First-principles data

r²SCAN gives Be4WO7 [F-43m] a unit cell volume of 437.3 Å³ and a number of formula units Z of 4.
r²SCAN gives Ag3HgPd4 [R-3m] a unit cell volume (hexagonal axes, 24 atoms) of 391.7 Å³.
r²SCAN predicts that AlO4W [Cmmm] has a unit cell volume of 118.8 Å³, a number of atoms in the cell of 12 and a volume per atom of 9.897 Å³.
SevenNet-l3i5 (machine-learned potential) gives Co3Ni4RuSi4 [Cm] (remark: doubtful: it relaxed to a cell whose proportions differ from the given one's by over 8%) a unit cell volume (48 atoms) of 549.3 Å³.
LAK predicts that Pt3PdSi4 [Pm] has a unit cell volume (8 atoms) of 123.2 Å³ and a volume per atom of 15.40 Å³.
optB88-vdW gives BaO6SrTi2 [P4/mmm] (remark: doubtful: the cells may differ in a second way, such as a distortion that only some of them made, so their differences needn't come from the stated change) a unit cell volume (10 atoms) of 125.5 Å³.
HSE predicts that Cs2HfO3 [Cmcm] has a unit cell volume of 521.3 Å³ and a number of formula units Z of 4.
PET-OMat-S (machine-learned potential) gives Cr3Ge [Pm-3m] a unit cell volume of 49.72 Å³ and a number of formula units Z of 1.
vdW-DF3-opt1 gives LiNPb [P63mc] a unit cell volume of 99.68 Å³ and a number of atoms in the cell of 6.
optB88-vdW predicts that LiCuCl2 [P4/mmm] has a unit cell volume of 67.88 Å³ and a number of formula units Z of 1.
r2SCAN+D3(BJ) predicts that Cu2GeLa6Se14Si [P3] has a unit cell volume of 607.5 Å³ and a number of formula units Z of 1.
MACE-MPA-0 (machine-learned potential) gives MoNbO5 [P4/nmm] a unit cell volume of 211.4 Å³ and a number of atoms in the cell of 14.
GGA-PBEsol gives Ir8W [I4/mmm] a unit cell volume (18 atoms) of 255.4 Å³.
r2SCAN+SOC predicts that BRu [Immm] has a unit cell volume of 82.01 Å³ and a number of atoms in the cell of 8.
GGA-PBEsol predicts that FeAuF6 [R-3] has a unit cell volume (hexagonal axes, 24 atoms) of 353.7 Å³.
HSE06+D3(BJ) gives Br4HgV [C2/m] (remark: not the ground state) a unit cell volume (Z = 2) of 318.9 Å³ and a volume per atom of 26.57 Å³.
r²SCAN gives Lu2Mn3NiGe4 [C222] (remark: doubtful) a unit cell volume of 338.3 Å³ and a number of atoms in the cell of 20.
GGA-PBEsol predicts that CSi2 [C2/m] has a unit cell volume of 157.6 Å³ and a number of atoms in the cell of 12.
PET-OMAD-S (machine-learned potential) gives Ta2WN3 [R32] a unit cell volume (hexagonal axes, Z = 3) of 188.2 Å³ and a volume per atom of 10.46 Å³.
r²SCAN predicts that Hf2Co2Zn [Immm] has a unit cell volume (Z = 2) of 151.5 Å³.
GGA-PBEsol gives Ca2O6TaZr [R3] a unit cell volume (hexagonal axes) of 381.0 Å³ and a number of atoms in the cell of 30.
r²SCAN predicts that GaMn3N [P4/mmm] (remark: not the ground state) has a unit cell volume (5 atoms) of 62.53 Å³.
HSE gives BaZnSbF [P4/nmm] a unit cell volume of 195.2 Å³ and a number of formula units Z of 2.
PET-MAD-S 1.6 (machine-learned potential) gives N5ScZr4 [I4/m] a unit cell volume (20 atoms) of 239.4 Å³.